Computed values

According to r2SCAN, ScCuAl4 [P4/mmm] has a cell volume V (24 atoms) of 376.3 Å³ and a volume per atom of 15.68 Å³.

At the PET-OMAD-S (machine-learned potential) level, CHf2N2V [P3m1] shows a cell volume V of 63.85 Å³ and a number of formula units Z of 1.

According to r2SCAN, KLiCdO2 [C2/m] has a cell volume V of 305.0 Å³ and a number of atoms in the cell of 20.

According to HSE06, MgFeO2 [I41/amd] has a cell volume V (16 atoms) of 155.2 Å³.

According to r2SCAN, Au2BaP2Sr [I-4m2] has a cell volume V (12 atoms) of 294.1 Å³.

At the r2SCAN level, A15 AuNb3 shows a cell volume V (8 atoms) of 142.1 Å³.

According to PBE, CMn4Rh4 [P4/mmm] has a cell volume V of 113.9 Å³ and a number of atoms in the cell of 9.

At the HISS level, AsGa2In2P3 [R3m] shows a cell volume V (hexagonal axes, 24 atoms) of 556.0 Å³.

According to PBEsol, C2GaTa [P63mc] has a cell volume V (Z = 2) of 105.0 Å³.

According to PBEsol, Ge4PbSi2Sn [I-4] has a cell volume V of 401.4 Å³ and a number of formula units Z of 2.

At the B3PW91 level, Pb2SrTe3 [P-3m1] shows a cell volume V (Z = 1) of 216.6 Å³.

According to PBEsol, GeO4Sn [I-4m2] has a cell volume V (12 atoms) of 145.9 Å³.

At the PBEsol level, Au4BaPt [Cmmm] shows a cell volume V of 249.8 Å³ and a number of formula units Z of 2.

At the r2SCAN level, AlFe4GaO8 [F-43m] shows a cell volume V of 576.0 Å³, a number of atoms in the cell of 56 and a volume per atom of 10.29 Å³.

At the HSE06 level, CrCo5Cu2 [I4/mmm] (remark: doubtful: the cell isn't fully relaxed) shows a cell volume V (Z = 2) of 198.3 Å³ and a volume per atom of 12.40 Å³.

According to r2SCAN, Er3Ga5O12 [Ia-3d] has a cell volume V of 1818 Å³ and a number of atoms in the cell of 160.

According to PBEsol, O2Sr [Immm] has a cell volume V (6 atoms) of 89.37 Å³.

According to SevenNet-l3i5+D3(BJ) (machine-learned potential), MoS4W [Pmmn] has a cell volume V of 209.3 Å³ and a number of formula units Z of 2.

At the SevenNet-0 (machine-learned potential) level, Ti3Ni3Al2 [Pm] shows a cell volume V (8 atoms) of 108.7 Å³.

According to PET-OMAD-S (machine-learned potential), Cs2AgBiI6 [Fm-3m] has a cell volume V of 1698 Å³ and a number of atoms in the cell of 40.

According to r²SCAN+D3(BJ), GeGaBiSe [P3m1] has a cell volume V of 112.3 Å³ and a number of atoms in the cell of 4.

According to LDA, Cd2AsI [P3m1] has a cell volume V (Z = 1) of 124.3 Å³.

At the r²SCAN+rVV10 level, Bi2Pb5Te8 [P-3m1] shows a cell volume V of 516.0 Å³ and a number of formula units Z of 1.

According to PBEsol, GeInTe3 [P21/m] has a cell volume V (10 atoms) of 298.8 Å³.